Ta₅NbMo₆ intermetallic (space group Immm), neutral interstitial B (Bᵢ), pure-element reservoirs, 24-atom supercell by r2SCAN → formation energy 1.22 eV
yttrium aluminum carbide YAlC (space group Cmcm), neutral C monovacancy (V_C), C-rich conditions by r2SCAN+rVV10 → formation energy 1.52 eV